r²SCAN gives La3Y2Sb3As (P63/mcm) a magnetic moment per atom of 0.30 μB per atom.

r²SCAN predicts that WC-type HfS has a magnetic moment per atom of 0.00 μB per atom.

r²SCAN gives Zr2KCO2 (P-3m1) a magnetic moment per atom of 0.00 μB per atom.

r²SCAN predicts that Be2Hf (P6/mmm) has a magnetic moment per atom of 0.00 μB per atom.

r²SCAN+rVV10 predicts that CsCl3 (R-3m) has a magnetic moment per atom of 0.00 μB per atom.

r²SCAN predicts that W2AlCsO8 (P-3m1) has a magnetic moment per atom of 0.00 μB per atom.

r²SCAN+rVV10 gives Hg2Ti2O9P2 (I4/m) a magnetic moment per atom of 0.00 μB per atom.

r²SCAN predicts that RaB2C2 (I4/mcm) has a magnetic moment per atom of 0.00 μB per atom.

r²SCAN+U+rVV10 predicts that MnTl4I6 (Im-3m) has a magnetic moment per atom of 0.00 μB per atom.

r²SCAN gives Th2CN4 (P-3m1) a magnetic moment per atom of 0.00 μB per atom.

r²SCAN+rVV10 gives Th3Li2P4 (R-3m) a magnetic moment per atom of 0.00 μB per atom.

PBE predicts that Ru2Sc4CsTe2 (P4/mmm) has a magnetic moment per atom of 0.00 μB per atom.

r²SCAN+rVV10 gives Sr2CuAlO4 (Fmm2) a magnetic moment per atom of 0.00 μB per atom.

r²SCAN gives Cr3N2 (I4/mmm) a magnetic moment per atom of 0.41 μB per atom.

PBE predicts that PdMg4O5 (R-3m) has a magnetic moment per atom of 0.20 μB per atom.

r²SCAN gives DyAcSi (Pnma) (remark: 4f moments left out) a magnetic moment per atom of 0.00 μB per atom.

r²SCANh predicts that AlTi2 (I4/mmm) has a magnetic moment per atom of 0.00 μB per atom.

r²SCAN+D4 gives Hg3Ag2I8 (P-42m) a magnetic moment per atom of 0.00 μB per atom.

r²SCAN predicts that IrCa2C2 (Pnma) has a magnetic moment per atom of 0.00 μB per atom.

r²SCAN gives MnUSbN (P4/nmm) a magnetic moment per atom of 0.00 μB per atom.

r²SCAN+rVV10 gives SnAsPS (Pmn21) a magnetic moment per atom of 0.00 μB per atom.

r²SCAN predicts that ZnNaN3Te (Aem2) has a magnetic moment per atom of 0.00 μB per atom.

r²SCAN+rVV10 gives MgLuLiTe3 (R3m) a magnetic moment per atom of 0.00 μB per atom.

r²SCAN gives Mn2LaLiO6 (Pmc21) a magnetic moment per atom of 0.00 μB per atom.

r²SCAN+rVV10 predicts that Nd2SbTe3 (Pccm) (remark: 4f moments left out) has a magnetic moment per atom of 0.00 μB per atom.

r²SCAN predicts that CsKS (P4/nmm) has a magnetic moment per atom of 0.00 μB per atom.

r²SCAN predicts that Ni2ZnSi (Fm-3m) has a magnetic moment per atom of 0.00 μB per atom.

PBE predicts that Zr5Y2O13 (P1) has a magnetic moment per atom of 0.00 μB per atom.

r²SCAN predicts that Ti2AcNaO6 (Amm2) has a magnetic moment per atom of 0.00 μB per atom.

r²SCAN predicts that Ba4SiB9N9F12 (P3) has a magnetic moment per atom of 0.00 μB per atom.

PBE predicts that TaNb4Si2B (Fmmm) has a magnetic moment per atom of 0.00 μB per atom.

PBE predicts that Lu2Au2Sn (P42/mnm) has a magnetic moment per atom of 0.00 μB per atom.